CaBi$_{4}$O$_{9}$ (calcium bismuth oxide) in P2/c
functional: r2SCAN
flatness of the Wulff polyhedron: 1.01
surface area fraction of the dominant form on the equilibrium crystal shape: 43 %
⟨γ⟩_Wulff: 0.576 J/m²
5 nm particle formation energy: -1.339 eV per atom